InRb₃S₆Sc₂ in C2/m by r2SCAN+rVV10 => formation enthalpy -1.71 eV per atom
Hf₂KLaO₆ in C2/m by r2SCAN meta-GGA => volume 18.8 Å3/atom
Ca₅Sn₂Te₂ in Cmce by r2SCAN+rVV10 => 11 component of the elastic stiffness tensor in Voigt notation 79.0 GPa, 12 component of the elastic stiffness tensor in Voigt notation 21.1 GPa, 13 component of the elastic stiffness tensor in Voigt notation 21.2 GPa, 22 component of the elastic stiffness tensor in Voigt notation 87.9 GPa, 23 component of the elastic stiffness tensor in Voigt notation 21.0 GPa, 33 component of the elastic stiffness tensor in Voigt notation 85.1 GPa
Ca₂N₃Np in C2/m by r2SCAN meta-GGA => net magnetic moment μ 0.33 μB/atom
Ac₃K₄S₈U in R3̄m by r2SCAN+rVV10 => effective mass of electrons 0.63 m_e
InO₃Sc in R3̄ by r2SCAN meta-GGA => mass per unit volume 5.65 g/cm3, decomposition energy (negative if stable) 37 meV/atom, cohesive energy Ec 5.81 eV per atom
Fe₄NiPt₅ in P4/mmm by r2SCAN meta-GGA => relative change in magnetic moment per unit volumetric strain, (dM/M)/(dV/V) 0.46, bulk modulus of elasticity 220 GPa
B₄BiGa₃O₁₂ in R32 by HSE06 hybrid DFT => calculated VBM–CBM gap 5.43 eV
BeSiTi in P6₃/mmc, spin-orbit: if heavy by r2SCAN meta-GGA => electron-phonon resistivity at 300 K along the direction of highest conductivity 10.64 uOhm cm, ratio of the resistivity along the least conductive direction to that along the most conductive 1.42, ρph(77 K) from Ziman's formula (r2SCAN, with any SOC correction) 0.98 uOhm cm, relative increase in electron-phonon resistivity with temperature at 300 K in r²SCAN (spin-orbit correction included, if any) 0.436 % per K, electron transport relaxation time τtr at 300 K (Drude model, r2SCAN, incl. any SOC correction) 32.5 fs, unscreened free-carrier plasma energy (r2SCAN meta-GGA, any SOC correction included) 3.37 eV
KTe3O6F in R-3, at 300 K by r2SCAN meta-GGA => cutoff frequency for 50% of the phonon heat transport in 100 nm grains 40 cm-1, cutoff frequency for 90% of the phonon heat transport in 100 nm grains 224 cm-1
Sc2Ti in P6/mmm by optB86b-vdW => calculated VBM–CBM gap 0.00 eV
ordered Ba₀.₂Sr₀.₈Zn in P4/mmm by r2SCAN meta-GGA => formation enthalpy -0.16 eV per atom
CaGaRh₂Si in I4mm by r2SCAN meta-GGA => ρλ product along the least favorable axis 17.4 ×10⁻¹⁶ Ω m²
Sr2Zn(OH)6 in P21/c by r2SCAN meta-GGA => phonon free energy at 50 K 155 meV/atom, phonon free energy at 100 K 153 meV/atom, phonon free energy at 200 K 145 meV/atom, phonon free energy at 298 K 130 meV/atom, phonon free energy at 600 K 54 meV/atom, phonon free energy at 1000 K -92 meV/atom
CFO₃RbSr in P6̄m2, electron carriers by r2SCAN with spin–orbit coupling => Seebeck coefficient at 900 K and a carrier concentration of 1e+18 cm⁻³ -565 μV K⁻¹, Seebeck coefficient at 900 K and a carrier concentration of 1e+19 cm⁻³ -368 μV K⁻¹, Seebeck coefficient at 900 K and a carrier concentration of 1e+20 cm⁻³ -181 μV K⁻¹
clinoenstatite (MgO₃Si), free holes by r2SCAN with spin–orbit coupling (remark: The holes are so heavy that they may hop rather than move in bands, which the calculation assumes) => peak τ-scaled power factor σS²/τ at 300 K 6.0 ×10¹⁰ W/(m K² s), peak τ-scaled power factor σS²/τ at 600 K 8.7 ×10¹⁰ W/(m K² s), peak τ-scaled power factor σS²/τ at 900 K 8.7 ×10¹⁰ W/(m K² s)
germanium dioxide (101) (rutile structure)–antimony(0001) interface by r2SCAN+rVV10 (remark: this method failed a lab check: a work of adhesion's change between two substrates) => separation work 0.40 J m⁻², work of adhesion (lesser of the work of separation and twice the metal surface energy) 0.40 J m⁻²
La4Co4Tl in Cmc21 by r2SCAN meta-GGA => volume 24.0 Å3/atom
Mn₂O₇V₂ in Fdd2 by r2SCAN+U (remark: the magnetic order is undecided) => net magnetic moment μ 0.91 μB/atom
Ba₉Ge₄O in I4/m, free holes by HSE06 with spin–orbit coupling => Seebeck coefficient at 600 K and a carrier concentration of 1e+18 cm⁻³ -146 μV K⁻¹, Seebeck coefficient at 600 K and a carrier concentration of 1e+19 cm⁻³ 409 μV K⁻¹, Seebeck coefficient at 600 K and a carrier concentration of 1e+20 cm⁻³ 303 μV K⁻¹, Seebeck coefficient at 600 K and a carrier concentration of 1e+21 cm⁻³ 122 μV K⁻¹
SiGe5O12 in P1 by MACE-MPA-0 (machine-learned potential) => formation enthalpy -1.98 eV per atom
AgSb(PO4)2 in P-3 by r2SCAN meta-GGA => nearest-neighbour P–O distance 1.48 angstrom, nearest-neighbour Sb–O distance 1.96 angstrom, nearest-neighbour Ag–O distance 2.81 angstrom
K2Mg4TiF14 in C2/m by HSE06 hybrid DFT => calculated VBM–CBM gap 6.46 eV
Cs2Hg2SnI4 in I4/mmm by r2SCAN+rVV10 => avg. Bader vol. (Cs) 38.7 Å^3, avg. Bader vol. (Hg) 34.8 Å^3, avg. Bader vol. (Sn) 24.4 Å^3, avg. Bader vol. (I) 48.3 Å^3